First-principles data

[DFT (r2SCAN)] MnCrVSi (space group No. 216): bulk elastic modulus = 215 GPa
[DFT (r2SCAN)] Al4InCuSe8 (space group No. 5): bulk elastic modulus = 42 GPa
[DFT (r2SCAN)] Si2Te3S (space group No. 5): Tr(κL)/3 at 300 K = 3.527 W/(m·K), average κL at 300 K (isotopically pure) = 3.633 W/(m·K)
[DFT (r2SCAN)] PbRbIO6 (space group No. 182), for T = 600 K: median vg (heat carriers, lowest-κ direction) = 1.4 km s⁻¹, median τ of heat-carrying phonons along the direction of lowest κ = 7.3 ps